Computed values

r2SCAN+rVV10 predicts that ferroelectric RbH$_{2}$PO$_{4}$ (No. 43) has a cell volume V of 825.6 Å³ and a number of atoms in the cell of 64.
r2SCAN+rVV10 gives HgIn$_{2}$Te$_{4}$ (No. 146) a unit cell volume (hexagonal axes) of 2366 Å³ and a number of atoms in the cell of 63.